Simulation summary

Task: estimate the r2SCAN+U result for Rb3AgNi2Cl9 in P-3m1.
Answer: ΔE_hull 52 meV per atom, Fermi-level density of states 0.12 per eV per atom, unrenormalised electronic heat capacity coefficient 4.1 mJ/(mol K²) and calculated density 3.66 g/cm^3

Task: estimate the r2SCAN meta-GGA result for Al2CuRh4Mn in P4/mmm.
Answer: ΔE_hull 10 meV per atom, cohesive energy E_c 5.23 eV per atom, Fermi-level density of states 0.54 per eV per atom, unrenormalised electronic heat capacity coefficient 10.24 mJ/(mol K²) and calculated density 9.16 g/cm^3

Task: estimate the r2SCAN meta-GGA result for In2Rh3Se2 in R-3m.
Answer: ΔE_hull 7 meV per atom, cohesive energy E_c 4.26 eV per atom, Fermi-level density of states 0.48 per eV per atom, unrenormalised electronic heat capacity coefficient 7.91 mJ/(mol K²) and calculated density 8.80 g/cm^3

Task: estimate the r2SCAN meta-GGA result for Pd5GeAs in P4/mmm.
Answer: ΔE_hull 57 meV per atom, cohesive energy E_c 4.27 eV per atom, Fermi-level density of states 0.41 per eV per atom, unrenormalised electronic heat capacity coefficient 6.86 mJ/(mol K²) and calculated density 10.38 g/cm^3